Simulation summary

We ran derived from perturbation theory for the dielectric response (r2SCAN) on PdGe2Se2S2 [P2/m] and found that its birefringence in the layer plane is 0.449.
We ran derived from perturbation theory for the dielectric response (r2SCAN) on PtSeO3 [C2/m] and found that its birefringence in the layer plane is 0.172.
We ran derived from perturbation theory for the dielectric response (r2SCAN) on CdCl2 [R-3m] and found that its birefringence in the layer plane is 0.000.
When NbSe2I2 [P-1] is calculated with derived from perturbation theory for the dielectric response (r2SCAN), the birefringence in the layer plane is 0.081.